Simulation summary

r2SCAN gives dilute-limit Mn incorporation in CsCl-type ruthenium monosilicide (Pm-3m) (remark: it replaces Si; with a chemical potential of -1.3 eV for the replaced atom) a heat of solution from its element of -1.26 eV.
HSE06 gives a (0001)-oriented Na2Mn3Cl8 surface (R-3m) (Na-terminated, with 4 Cl beneath, from the bulk band edges) a surface electron affinity of 1.08 eV.
PBEsol+DMFT gives HfWTi2Si4 (Pmm2) a largest lasting moment of a d shell in the paramagnet of 0.168 μB, a largest instantaneous moment of a d shell of 1.653 μB and a mass enhancement of the quasiparticles of 1.109.
r2SCAN gives Sc3Ti (Pmm2) a nearest neighbours (Sc–Ti) of 3.13 Å and a nearest neighbours (Sc–Sc) of 3.14 Å.
HSE06 + spin-orbit coupling gives electron carriers in C4H9NaO7 (P-1) a highest power factor over relaxation time (300 K) of 5.6 ×10¹⁰ W/(m K² s), a highest power factor over relaxation time (600 K) of 9.7 ×10¹⁰ W/(m K² s) and a highest power factor over relaxation time (900 K) of 11 ×10¹⁰ W/(m K² s).
r2SCAN shifted to the HSE06 gap gives Ba2Nb2O7 (C2/m) an onset of direct absorption at 1 per μm of 6.02 eV, a calculated onset above band gap of 0.21 eV, an onset of direct absorption at 10 per μm of 6.17 eV, a direct absorption at 589 nm of 0.00 per μm and an efficiency of an ideal solar cell 0.5 μm thick by direct absorption of 0.0 %.
r2SCAN+rVV10 predicts that InTe5 (Cm) has a permittivity at 633 nm (ε1) of -21 and a permittivity at 633 nm (ε2) of 27.
PBEsol gives a thin film exposing the (110) face of Ti2TaMo3 (≈9 Å thick, Ti → Nb substitution at the outermost Ti sites) a density of states within about 0.2 eV of the Fermi level of 0.877 states/eV per atom.